DFT results

Nb5Cr4 (I4/mmm) by SevenNet-0 (machine-learned potential) → conventional cell volume (18 atoms) 279.2 Å³, volume per atom 15.51 Å³
Li₆AsSb (P6̄m2) by DFT (r2SCAN) → cell volume V 142.2 Å³, number of formula units Z 1
Sc₂SnSe₄ (Cmcm) by DFT (r2SCAN) → conventional cell volume 685.4 Å³, number of atoms in the cell 28
CaAgP (P6₃/mmc) by rMS-RPBEl → unit cell volume (Z = 2) 129.1 Å³
MnP-type palladium monosilicide by DFT (PBE) → volume of the unit cell (8 atoms) 120.6 Å³
Nb₄CuSn (I422) by SevenNet-0 (machine-learned potential) → volume of the conventional unit cell (Z = 2) 214.8 Å³
NaBa₂Ca₃ (P6₃/mmc) by DFT (r2SCAN) → unit cell volume 620.4 Å³, number of atoms in the cell 12, volume per atom 51.70 Å³
BeCO3 (P21) by r2SCAN+rVV10 → unit cell volume 97.70 Å³, number of atoms in the cell 10
nickel chromate (Cmcm) by DFT (PBE) → cell volume V (24 atoms) 281.7 Å³, volume per atom 11.74 Å³
chalcopyrite MgSnAs₂ (I4̄2d) by PET-OMat-S (machine-learned potential) → unit-cell volume 458.0 Å³, number of formula units Z 4, volume per atom 28.63 Å³
cadmium pyroantimonate (C2/m) by PET-MAD-S 1.6 (machine-learned potential) → volume of the conventional unit cell (22 atoms) 343.3 Å³
Ru₃B₂ (Imma) by DFT (PBEsol) → cell volume 222.6 Å³, number of formula units Z 4
Cu5SnSb (P4/mmm) by hybrid DFT (HSE06) (remark: doubtful: it relaxed to a cell whose proportions differ from the given one's by over 8%) → conventional cell volume (7 atoms) 113.2 Å³
LiZn₄PBi₂ (P4/mmm) by DFT (PBEsol) → unit cell volume 212.0 Å³, number of formula units Z 1
W3O5(PO4)2 (P-1) by r2SCAN+rVV10 → unit-cell volume (Z = 1) 249.1 Å³
Zr₃Ga₂N₂ (P3̄m1) by DFT (r2SCAN) → conventional cell volume (Z = 1) 109.8 Å³, volume per atom 15.68 Å³
NbRuCo (P6₃/mmc) by hybrid DFT (HSE06) → cell volume 80.32 Å³, number of atoms in the cell 6
Sn₂GeSi₅ (Amm2) by GFN1-xTB (tight binding) → conventional cell volume 392.0 Å³, number of formula units Z 2
C15H21NO2 (P-1) by r2SCAN+rVV10 → cell volume V (78 atoms) 624.0 Å³
Nd₅CoBi₉ (P4/n) by DFT (PBE) → unit-cell volume 936.9 Å³, number of atoms in the cell 30, volume per atom 31.23 Å³
InGaAlPAs₂ (Cc) by DFT (PBEsol) → volume of the conventional unit cell 563.5 Å³, number of formula units Z 4
Co₃Fe (Pm3̄m) by LAK → unit-cell volume (4 atoms) 47.12 Å³, volume per atom 11.78 Å³
Co3AgCu4 (Pmm2) by DFT (PBEsol) → unit-cell volume (8 atoms) 93.62 Å³
C14 Laves phase NbFe₂ by SevenNet-l3i5 (machine-learned potential) → volume of the unit cell (12 atoms) 156.5 Å³, volume per atom 13.04 Å³
MgZn5S6 (Pmm2) by DFT (PBEsol) → unit-cell volume (Z = 1) 236.9 Å³
MoSi2-type Au₂Al by DFT (r2SCAN) → unit cell volume 98.33 Å³, number of atoms in the cell 6
β-Ge3N4 (P63/m) by DFT (PBEsol) → volume of the unit cell 173.0 Å³, number of formula units Z 2, volume per atom 12.36 Å³
fluorite calcium fluoride by DFT (LDA) → unit cell volume 151.8 Å³, number of formula units Z 4, volume per atom 12.65 Å³
antifluorite diberyllium boride by optB88-vdW → cell volume V 95.28 Å³, number of formula units Z 4
indium arsenide (P6₃/mmc) by SCAN+rVV10 → unit cell volume 91.82 Å³, number of formula units Z 2
Mg₂MnWO₆ (R3) by r2SCAN+U → unit cell volume (hexagonal axes) 326.1 Å³, number of formula units Z 3
Na₂ZrBr₆ (Fm3̄m) by PET-OMat-S (machine-learned potential) → conventional cell volume (Z = 4) 1205 Å³